Calculated properties

We ran GGA-PBEsol on Bi2Ir (Pnnm, No. 58) and found that its volume of the unit cell (Z = 2) is 149.6 Å³.
We ran BLYP on HfO8Si2Sn (P2/m, No. 10) and found that its volume of the unit cell is 126.7 Å³ and its number of formula units Z is 1.
When MgSeTe2Zn2 (P3m1, No. 156) is calculated with r²SCAN, the volume of the unit cell is 167.6 Å³ and the number of formula units Z is 1.
We ran GGA-PBEsol on Ga2LuAlS6 (R3) and found that its volume of the unit cell (hexagonal axes) is 573.6 Å³, its number of atoms in the cell is 30 and its volume per atom is 19.12 Å³.
When BaBr6Pt (F-43m, No. 216) is calculated with r²SCAN+rVV10, the volume of the unit cell (32 atoms) is 1028 Å³.
When Hf3NbS8 (P2/m, No. 10) is calculated with r²SCAN+D3(BJ), the volume of the unit cell (12 atoms) is 256.7 Å³.
When Pt5GaP (P4/mmm) is calculated with LDA, the volume of the unit cell (7 atoms) is 102.0 Å³.
We ran r²SCAN on CoMn3Si (P2_13, No. 198) and found that its volume of the unit cell is 247.6 Å³, its number of atoms in the cell is 20 and its volume per atom is 12.38 Å³.
When Cd2Mn3Te6Zn (P312, No. 149) is calculated with SevenNet-l3i5 (machine-learned potential) (remark: not the ground state), the volume of the unit cell (Z = 1) is 312.0 Å³.
We ran GGA-PBEsol on Cs3KH4S2Se2 (P1) and found that its volume of the unit cell is 353.0 Å³ and its number of formula units Z is 1.
When CuHTe (P2_13, No. 198) is calculated with r²SCAN+rVV10, the volume of the unit cell (Z = 4) is 249.4 Å³ and the volume per atom is 20.78 Å³.
We ran GGA-PBE on Cs2SrVI6 (P21/c) and found that its volume of the unit cell is 897.0 Å³ and its number of atoms in the cell is 20.
When Si4TaTi (F222, No. 22) is calculated with optB88-vdW, the volume of the unit cell (24 atoms) is 350.7 Å³.
When Ba3Cd2O3Se2 (R3m) is calculated with r²SCAN+rVV10, the volume of the unit cell (hexagonal axes, Z = 3) is 727.5 Å³ and the volume per atom is 24.25 Å³.
When Al2BGaN4 (P-6m2, No. 187) is calculated with PBE+D3(BJ), the volume of the unit cell is 96.01 Å³, the number of atoms in the cell is 8 and the volume per atom is 12.00 Å³.
We ran GGA-PBE on anatase titanium dioxide (I4_1/amd, No. 141) and found that its volume of the unit cell (12 atoms) is 140.3 Å³.
When BaZnB2O5 (C2) is calculated with r²SCAN, the volume of the unit cell is 236.9 Å³ and the number of formula units Z is 2.
We ran MS-PBEl on CoTa (Pm-3m, No. 221) (remark: not the ground state) and found that its volume of the unit cell (Z = 1) is 28.72 Å³ and its volume per atom is 14.36 Å³.
We ran PET-MAD-S 1.6+D3(BJ) (machine-learned potential) on C4HN5 (P21/c) and found that its volume of the unit cell (40 atoms) is 502.9 Å³ and its volume per atom is 12.57 Å³.
We ran PET-OMAD-S (machine-learned potential) on Al4As4Ga3InSb4 (P1, No. 1) and found that its volume of the unit cell is 422.7 Å³ and its number of formula units Z is 1.
We ran rVV10 on Bi3S3SbTe3 (Pm, No. 6) and found that its volume of the unit cell is 309.8 Å³ and its number of atoms in the cell is 10.
When Co3MoRu3W (P-6m2, No. 187) is calculated with GGA-PBE, the volume of the unit cell is 104.4 Å³ and the number of atoms in the cell is 8.
We ran vdW-DF3-opt2 on D019 titanium trialuminide and found that its volume of the unit cell (Z = 2) is 126.7 Å³.
We ran rVV10 on BiCaClMg (R-3m, No. 166) and found that its volume of the unit cell (hexagonal axes) is 689.0 Å³, its number of formula units Z is 6 and its volume per atom is 28.71 Å³.
When GaHg2LiSe4 (I-4, No. 82) is calculated with r²SCAN+rVV10, the volume of the unit cell (Z = 2) is 409.8 Å³.
We ran MS-B86bl on LaPt2Al2 (P4/nmm) and found that its volume of the unit cell (Z = 2) is 194.1 Å³.
We ran MACE-MPA-0 (machine-learned potential) on B6CrV2 (P6/mmm, No. 191) and found that its volume of the unit cell is 69.21 Å³ and its number of formula units Z is 1.
We ran vdW-DF2 on InMg2 (P-62m, No. 189) and found that its volume of the unit cell (9 atoms) is 223.9 Å³.
We ran r²SCAN on C8Pt2Ti9 (R-3m, No. 166) and found that its volume of the unit cell (hexagonal axes, Z = 3) is 631.6 Å³.
When Cs7O6Ta (Ibam, No. 72) is calculated with r²SCAN+rVV10, the volume of the unit cell (Z = 4) is 1521 Å³.
We ran r²SCAN on AlLi3O5Si (Pna2_1, No. 33) and found that its volume of the unit cell is 394.4 Å³ and its number of atoms in the cell is 40.
When Cu4Ge3SiY3 (Imm2, No. 44) is calculated with GGA-PBEsol, the volume of the unit cell (22 atoms) is 371.7 Å³.